compound; space group; system; theory; remark; result
GaNdO4Sr; Aem2, No. 39; Hf at the Ga position (Hf_Ga); the study of a defect in HSE06 (with r2SCAN's lattice and size correction); 4f levels left out; "EC − ED (HSE06) 0.09 eV; acceptor transition level of the defect above the valence band maximum (HSE06) 5.30 eV; ionisation energy of the defect's deepest level with respect to the nearer band edge (HSE06) 0.09 eV"
PtSi64; R-3m, No. 166; Fe in an interstitial position (Fe_i); the study of a defect in HSE06 (with r2SCAN's lattice and size correction); -; "EC − ED (HSE06) 0.60 eV; ionisation energy of the defect's deepest level with respect to the nearer band edge (HSE06) 0.24 eV"
TiS2; R-3m; F on S's site; a hydrogen-like model (on r2SCAN+rVV10's band mass); a hydrogen-like estimate; "EC − ED (HSE06) 0.00 eV; ionisation energy of the defect's deepest level with respect to the nearer band edge (HSE06) 0.00 eV"